Simulation summary

When Zr2VTiSi4 in Pm is calculated with PBEsol+DMFT, the electronic heat capacity coefficient γ is 14.256 mJ/(mol K²).